Calculated properties

## h-BN (space group P63/mmc), N on B's site next to interstitial H
r2SCAN results
remark: the host may rearrange around N_B–H_i(-1)
transition level above valence band (0/-1): 3.41 eV
transition level above valence band (-1/-2): 3.95 eV